Simulation summary

compound & space group & theory & result \\
\hline
tetragonal AlCuTi$_2$ & P4/mmm & PW91 & density of states within about 0.2 eV of the Fermi level 1.156 states/eV per atom; mean Fermi velocity 2.958 10⁵ m/s \\
rhombohedral PtReB & R-3m & r2SCAN & formation energy -0.27 eV per atom \\